Calculated properties

| formula | space group | functional | NLO coefficient d_powder [pm/V] | largest nonlinear optical coefficient d with fundamental and second harmonic polarised in the same direction [pm/V] | Miller coefficient [pm/V] |
|---|---|---|---|---|---|
| Ag3PSe4 | Pmn21 | r²SCAN | 14.4 | 21.6 | 0.038 |
| HgZnS2 | Cm | r²SCAN | 34.8 | 55.7 | 0.154 |
| BaAgP3O9 | P212121 | r²SCAN | 0.10 | 0.13 | 0.020 |
| natrolite (Na₂Al₂Si₃O₁₀·2H₂O) | - | r²SCAN | 0.13 | 0.18 | 0.074 |
| barium carbonate (BaCO₃) | R3m, #160 | r²SCAN | 2.46 | 3.56 | 0.437 |
| Mg₃HgO₄ | Pmn2₁, #31 | r²SCAN | 3.46 | 8.29 | 0.156 |
| NaH₂PO₄·H₂O | Pna2₁, #33 | r²SCAN | 0.19 | 0.40 | 0.111 |
| Y3CuGeS7 | P63 | r²SCAN | 3.90 | 4.69 | 0.018 |
| Zn2VN3 | Cmc21 | r²SCAN | 30.0 | 62.8 | 0.085 |